{"compound": "sodium tungsten phosphide (Na6WP4)", "space_group": "P6_3mc", "method": "r²SCAN", "refractive index for light polarized perpendicular to the c axis": 2.341, "nc": 2.467}
{"compound": "yttrium magnesium copper phosphide (YMgCuP2)", "space_group": "P3m1", "method": "r²SCAN", "refractive index for light polarized perpendicular to the c axis": 3.473, "nc": 3.489}
{"compound": "strontium arsenide (SrAs)", "space_group": "P-62m", "method": "r²SCAN and r²SCAN+rVV10", "refractive index for light polarized perpendicular to the c axis": 2.454, "nc": 3.168}
{"compound": "Na2HPO3·5H2O", "space_group": "Pmn2_1", "method": "r²SCAN", "refractive index na (E ∥ a)": 1.459, "index of refraction for b-polarized light": 1.473, "nc": 1.456, "experiment": "refractive index = 1.443 (at 589 nm, 298 K)"}
{"compound": "Ti3GeO8", "space_group": "C222", "method": "r²SCAN", "refractive index na (E ∥ a)": 2.336, "index of refraction for b-polarized light": 2.315, "nc": 2.335}
{"compound": "Sr3GeO5", "space_group": "I4cm", "method": "r²SCAN", "refractive index for light polarized perpendicular to the c axis": 1.842, "nc": 1.859}
{"compound": "MgS", "space_group": "R3m", "method": "r²SCAN", "refractive index for light polarized perpendicular to the c axis": 1.934, "nc": 1.948, "experiment": "MgS (B1, Fm-3m): refractive index = 2.271 (at 589 nm); MgS (Fm-3m): refractive index = 2.268 (at 589 nm, 298 K)"}
{"compound": "3R-MoSeS", "space_group": "R3m", "method": "r²SCAN and r²SCAN+rVV10", "refractive index for light polarized perpendicular to the c axis": 3.955, "nc": 2.551}
{"compound": "LiCs2AsO4", "space_group": "Cmc2_1", "method": "r²SCAN", "refractive index na (E ∥ a)": 1.664, "index of refraction for b-polarized light": 1.656, "nc": 1.657}
{"compound": "TlNO2", "space_group": "P3121", "method": "r²SCAN", "refractive index for light polarized perpendicular to the c axis": 2.016, "nc": 2.047}
{"compound": "niobium titanium phosphate", "space_group": "R3c", "method": "r²SCAN", "refractive index for light polarized perpendicular to the c axis": 1.889, "nc": 1.840}
{"compound": "MgAl2Te4", "space_group": "I-4", "method": "r²SCAN", "refractive index for light polarized perpendicular to the c axis": 2.507, "nc": 2.547}